Simulation summary

| formula | space group | functional | result |
|---|---|---|---|
| L12 ScAl3 | Pm-3m | r²SCAN | cell volume (Z = 1) 68.20 Å³; volume per atom 17.05 Å³ |
| Ca2TaON2 | P-3m1 | r2SCAN+rVV10 | unit cell volume (Z = 1) 74.22 Å³ |
| LiAgBeGeS4 | I-4 | HSE | conventional cell volume (16 atoms) 305.3 Å³ |
| Mg2Hf2PdCdB6 | P3m1 | r²SCAN | volume of the conventional unit cell (Z = 1) 143.6 Å³ |
| Rb2CuTaS4 | Fddd | HSE | unit cell volume 1878 Å³; number of atoms in the cell 64 |
| Cs2MgSn3Se8 | P212121 | BEEF-vdW | cell volume V (56 atoms) 2113 Å³ |
| chalcopyrite CuGaS2 | I-42d | GGA-PBEsol | unit-cell volume 292.6 Å³; number of formula units Z 4 |
| krypton | Im-3m | r2SCAN+D3(BJ) | unit cell volume 94.94 Å³; number of atoms in the cell 2 |
| Na5HCl4 | I4/mmm | GGA-PBEsol | unit cell volume 417.8 Å³; number of formula units Z 2 |
| K2CaHfSe4 | P2/c | r2SCAN+rVV10 | unit-cell volume (Z = 2) 438.2 Å³ |
| spinel manganese thiochromite | Fd-3m | LAK | unit-cell volume 1074 Å³; number of atoms in the cell 56; volume per atom 19.18 Å³ |
| Zn5S3Te2 | R3m | Stillinger-Weber (force field) | unit cell volume (hexagonal axes) 703.3 Å³; number of formula units Z 3 |
| Tl2Pb3Br8 | C2/m | r2SCAN+rVV10 | unit cell volume (26 atoms) 1006 Å³ |
| TaRu2Ag | I-4m2 | r²SCAN | unit-cell volume 121.5 Å³; number of formula units Z 2 |
| H2SeO3 | P1 | r2SCAN+D3(BJ) | cell volume V (Z = 2) 127.4 Å³; volume per atom 10.62 Å³ |
| L10 PdZn | P4/mmm | GGA-PBEsol | unit cell volume (Z = 1) 27.46 Å³; volume per atom 13.73 Å³ |